{"compound": "monoclinic Au4GaSn2Sb", "space_group": "P2/m", "method": "DFT-r2SCAN", "volume-specific absorption cross-section σ_abs/V of a small sphere in H₂O (400–700 nm) [μm²/μm³]": 7.6, "volume-specific absorption cross-section σ_abs/V of a small sphere in H₂O (700–1350 nm) [μm²/μm³]": 1.7}
{"compound": "orthorhombic V2CoRh3", "space_group": "Cmmm", "method": "DFT-r2SCAN", "volume-specific absorption cross-section σ_abs/V of a small sphere in H₂O (400–700 nm) [μm²/μm³]": 7.5, "volume-specific absorption cross-section σ_abs/V of a small sphere in H₂O (700–1350 nm) [μm²/μm³]": 2.5}
{"compound": "LaYPt2", "space_group": "Amm2", "method": "DFT-r2SCAN", "volume-specific absorption cross-section σ_abs/V of a small sphere in H₂O (400–700 nm) [μm²/μm³]": 14, "volume-specific absorption cross-section σ_abs/V of a small sphere in H₂O (700–1350 nm) [μm²/μm³]": 10}
{"compound": "rhombohedral MgNi6In8", "space_group": "R-3", "method": "DFT-r2SCAN", "volume-specific absorption cross-section σ_abs/V of a small sphere in H₂O (400–700 nm) [μm²/μm³]": 15, "volume-specific absorption cross-section σ_abs/V of a small sphere in H₂O (700–1350 nm) [μm²/μm³]": 7.6}
{"compound": "tetragonal YMgSn2", "space_group": "P4/mmm", "method": "DFT-r2SCAN", "volume-specific absorption cross-section σ_abs/V of a small sphere in H₂O (400–700 nm) [μm²/μm³]": 17, "volume-specific absorption cross-section σ_abs/V of a small sphere in H₂O (700–1350 nm) [μm²/μm³]": 4.2}
{"compound": "tetragonal CaYNi4P4", "space_group": "P4/mmm", "method": "DFT-r2SCAN", "volume-specific absorption cross-section σ_abs/V of a small sphere in H₂O (400–700 nm) [μm²/μm³]": 18, "volume-specific absorption cross-section σ_abs/V of a small sphere in H₂O (700–1350 nm) [μm²/μm³]": 7.8}
{"compound": "orthorhombic Sr3Pd3Cu2", "space_group": "Cmcm", "method": "DFT-r2SCAN", "volume-specific absorption cross-section σ_abs/V of a small sphere in H₂O (400–700 nm) [μm²/μm³]": 23, "volume-specific absorption cross-section σ_abs/V of a small sphere in H₂O (700–1350 nm) [μm²/μm³]": 8.6}
{"compound": "cubic MgPt", "space_group": "Pm-3m", "method": "DFT-r2SCAN", "volume-specific absorption cross-section σ_abs/V of a small sphere in H₂O (400–700 nm) [μm²/μm³]": 20, "volume-specific absorption cross-section σ_abs/V of a small sphere in H₂O (700–1350 nm) [μm²/μm³]": 3.9}
{"compound": "Sc2CuZn2", "space_group": "C2/m", "method": "DFT-r2SCAN", "volume-specific absorption cross-section σ_abs/V of a small sphere in H₂O (400–700 nm) [μm²/μm³]": 25, "volume-specific absorption cross-section σ_abs/V of a small sphere in H₂O (700–1350 nm) [μm²/μm³]": 5.4}
{"compound": "hexagonal Hf4ZnSnN2", "space_group": "P-6m2", "method": "DFT-r2SCAN", "volume-specific absorption cross-section σ_abs/V of a small sphere in H₂O (400–700 nm) [μm²/μm³]": 16, "volume-specific absorption cross-section σ_abs/V of a small sphere in H₂O (700–1350 nm) [μm²/μm³]": 4.6}
{"compound": "monoclinic Ti6NS2", "space_group": "C2/m", "method": "DFT-r2SCAN", "volume-specific absorption cross-section σ_abs/V of a small sphere in H₂O (400–700 nm) [μm²/μm³]": 15, "volume-specific absorption cross-section σ_abs/V of a small sphere in H₂O (700–1350 nm) [μm²/μm³]": 4.4}
{"compound": "orthorhombic BaSr2Pd", "space_group": "Cmcm", "method": "r2SCAN+rVV10", "volume-specific absorption cross-section σ_abs/V of a small sphere in H₂O (400–700 nm) [μm²/μm³]": 40, "volume-specific absorption cross-section σ_abs/V of a small sphere in H₂O (700–1350 nm) [μm²/μm³]": 7.6}